Calculated properties

| Crystal | Symmetry | Case | Theory | Result |
|---|---|---|---|---|
| monoclinic Ca2Cd3Cu2 | C2/m | (001) in-plane biaxial strain of +1.6% | BLYP | near-Fermi-level density of states (DOS, window half-width ≈ 0.2 eV) 0.475 states/eV per atom |
| rhombohedral Zr2Ta3Cr | R-3m | -1.2% [1-100] uniaxial strain | r2SCAN meta-GGA | near-Fermi-level density of states (DOS, window half-width ≈ 0.2 eV) 1.404 states/eV per atom; elastic strain energy 1.273 meV/atom; longitudinal stress in uniaxial tension (+) or compression (−) -1.702 GPa |